First-principles data

When TiSiO4 [C2] is calculated with MACE-MPA-0+D3(BJ) (machine-learned potential), the cell volume (Z = 4) is 441.0 Å³.
We ran DFT (LDA) on Ge2Si3 [No. 166] and found that its cell volume V (hexagonal axes) is 611.5 Å³, its number of formula units Z is 6 and its volume per atom is 20.38 Å³.